Computed values

When As1 Sb1 Sr3 (space group Pmmn, #59) is calculated with DFT-PBEsol, the unit cell volume is 345.1 Å³ and the number of formula units Z is 2.
When Ca2 O3 Zr1 (space group P2_1/m, #11) is calculated with DFT-r2SCAN, the unit cell volume (12 atoms) is 155.8 Å³.
When Mn1 Nb2 (space group I4/mcm, #140) is calculated with DFT-PBEsol, the unit cell volume (12 atoms) is 186.4 Å³.
When Au3 K1 S2 (space group R-3m, #166) is calculated with DFT-PBEsol, the unit cell volume (hexagonal axes, Z = 3) is 378.1 Å³ and the volume per atom is 21.00 Å³.
We ran PET-OMat-S (machine-learned potential) on CoAg3Cu2 (space group P3m1) and found that its unit cell volume (Z = 1) is 88.83 Å³ and its volume per atom is 14.80 Å³.
When C3 Hf2 N2 Ti1 Zr2 (space group Cm, #8) is calculated with DFT-r2SCAN, the unit cell volume (20 atoms) is 239.2 Å³.
When Cu1 Mg1 P1 (space group F-43m, #216) is calculated with DFT-r2SCAN, the unit cell volume is 194.8 Å³, the number of atoms in the cell is 12 and the volume per atom is 16.23 Å³.
We ran DFT-PBE on fluorite CdF2 and found that its unit cell volume (12 atoms) is 165.4 Å³.